DFT results

[r²SCAN] FrClF4 in C2/c, No. 15: constant-volume specific heat capacity at 298 K = 0.392 J g⁻¹ K⁻¹